Within DFT (r2SCAN), CdHg4SeTe4 [R3m] is found to have a conventional cell volume (hexagonal axes) of 1027 Å³ and a number of atoms in the cell of 30.
RuLaBa2O6 [P-1] was studied in hybrid DFT (HSE06) (remark: not the ground state), where its conventional cell volume (10 atoms) equals 155.2 Å³.
Within MACE-MPA-0 (machine-learned potential), Cu3AgPd2 [P4/mmm] is found to have a conventional cell volume of 85.14 Å³ and a number of formula units Z of 1.
SnAuNi2 [Fm-3m] was studied in PET-OMat-S (machine-learned potential), where its conventional cell volume (16 atoms) equals 237.1 Å³.
Within DFT-PBEsol, CsAuBr3 perovskite [I4/mmm] is found to have a conventional cell volume (Z = 4) of 654.7 Å³ and a volume per atom of 32.73 Å³.
Y3Te4 [Pbam] was studied in r2SCAN+rVV10, where its conventional cell volume (14 atoms) equals 468.6 Å³.
NaRb2AsCl6 [I4/m] was studied in r2SCAN+rVV10, where its conventional cell volume equals 543.2 Å³ and its number of formula units Z equals 2.
BiSc4Se3 [Fmmm] was studied in DFT-PBEsol, where its conventional cell volume equals 685.1 Å³, its number of atoms in the cell equals 32 and its volume per atom equals 21.41 Å³.
Within hybrid DFT (HSE06), GeSiTe3 [C2] is found to have a conventional cell volume (Z = 4) of 725.4 Å³.
CdSr2I6 [C2/m] was studied in rVV10, where its conventional cell volume equals 761.2 Å³ and its number of atoms in the cell equals 18.
Within DFT (LDA), SnAl2SrO6 [R-3] is found to have a conventional cell volume (hexagonal axes, 30 atoms) of 387.1 Å³.
Within r2SCAN+rVV10, NbTlOCl4 [C2] is found to have a conventional cell volume of 333.3 Å³ and a number of formula units Z of 2.